crystal & symmetry & system & theory & result \\
\hline
AgY$_5$Se$_8$ & I-4 & +3.38% shear, axes [001] and [100] & PBEsol & calculated minimum vertical band gap 1.589 eV \\
C2H12F6N6Ti & C2/m & +2.4% biaxial strain in the (001) plane, other dimensions held & HSE06+D3 & calculated minimum vertical band gap 4.770 eV; strain energy E$_s$ 1.850 meV per atom; mean in-plane stress (negative in compression) 1.702 GPa \\
PdCaO$_3$ & P6$_3$mc & in the CaNiO$_3$ lattice & GW (G₀W₀@r2SCAN) & calculated minimum vertical band gap 3.193 eV \\
Rb$_3$SF & Pm-3m & - & LDA & calculated minimum vertical band gap 2.208 eV \\
MgBaPH & P3m1 & - & DD-RSH-CAM & calculated minimum vertical band gap 3.325 eV \\
NbCoPb$_2$O$_6$ & Fm-3m & - & M06-SX & calculated minimum vertical band gap 3.355 eV \\
RuSr$_2$H$_6$ & Fm-3m & +3% (001) biaxial strain, out-of-plane dimension fixed & r2SCAN & calculated minimum vertical band gap 2.529 eV \\
M-type TaLuO$_4$ & C2/c & - & PBEsol & calculated minimum vertical band gap 4.112 eV \\